DFT results

La2Rh4FeSb3 in P-4m2 was studied in HSE03, where its unit-cell volume (10 atoms) equals 207.1 Å³.
Within r²SCAN+rVV10, C4H2BrIN2 in Pnma is found to have a unit-cell volume (Z = 4) of 627.6 Å³ and a volume per atom of 15.69 Å³.
InAl2Sb3 in Imm2 was studied in DFT-r2SCAN, where its unit-cell volume equals 375.3 Å³ and its number of formula units Z equals 2.
Within DFT-PBEsol, CdHg3BeSTe4 in Pm is found to have a unit-cell volume of 599.1 Å³ and a number of atoms in the cell of 20.
Within DFT-r2SCAN, cubic perovskite PbMoO3 in Pm-3m is found to have a unit-cell volume (5 atoms) of 64.50 Å³.
HgGa4Sb4Te in R3m was studied in DFT-HSE06, where its unit-cell volume (hexagonal axes, Z = 3) equals 902.3 Å³.
SrPd2SiAs in I4mm was studied in r²SCAN+rVV10, where its unit-cell volume (Z = 2) equals 187.7 Å³.
CsSm2CuSe4 in Cmcm was studied in r²SCAN+rVV10, where its unit-cell volume (32 atoms) equals 896.3 Å³.
TiMoN in I-4m2 was studied in DFT-r2SCAN, where its unit-cell volume equals 143.1 Å³, its number of formula units Z equals 4 and its volume per atom equals 11.93 Å³.
Within rev-vdW-DF2, Ti4MoIr3 in I4/mmm is found to have a unit-cell volume (16 atoms) of 238.5 Å³ and a volume per atom of 14.90 Å³.
CoHF3 in P21/c was studied in r²SCAN+U+rVV10, where its unit-cell volume (Z = 4) equals 207.0 Å³.
GeSnO4 in P21/c was studied in DFT-PBEsol, where its unit-cell volume (12 atoms) equals 128.9 Å³.
Within r²SCAN+rVV10, chalcopyrite Ga2SbAs is found to have a unit-cell volume of 405.0 Å³ and a number of formula units Z of 4.
PrNi2P2 in I4/mmm was studied in DFT-r2SCAN, where its unit-cell volume (Z = 2) equals 150.2 Å³.
Within PBEsol+D3(BJ), AlBAs2 in R3m is found to have a unit-cell volume (hexagonal axes, Z = 3) of 212.5 Å³.
Within DFT-r2SCAN, Ba2CaSnTe4 in P2/m is found to have a unit-cell volume of 305.4 Å³ and a number of atoms in the cell of 8.
YSi in Fm-3m was studied in SevenNet-0 (machine-learned potential), where its unit-cell volume equals 198.4 Å³, its number of formula units Z equals 4 and its volume per atom equals 24.79 Å³.
Within DFT-r2SCAN, AlP in Iba2 is found to have a unit-cell volume (48 atoms) of 1013 Å³.
ScRhAu2 in I4/mmm was studied in r²SCAN-L, where its unit-cell volume (Z = 2) equals 136.0 Å³.
Within MEAM (force field), hcp Pd in P63/mmc is found to have a unit-cell volume (2 atoms) of 29.46 Å³.
InGa4Sb5 in R3m was studied in DFT-PBE, where its unit-cell volume (hexagonal axes) equals 939.0 Å³, its number of formula units Z equals 3 and its volume per atom equals 31.30 Å³.
InGa2P3 in P63mc was studied in DFT-PBEsol, where its unit-cell volume (12 atoms) equals 261.7 Å³.
TiTa2Si4Ge2 in P1 was studied in PET-MAD-S 1.6 (machine-learned potential), where its unit-cell volume equals 132.2 Å³ and its number of formula units Z equals 1.
Ta3Ag2 in I4/mmm was studied in DFT-PBEsol, where its unit-cell volume equals 171.6 Å³ and its number of atoms in the cell equals 10.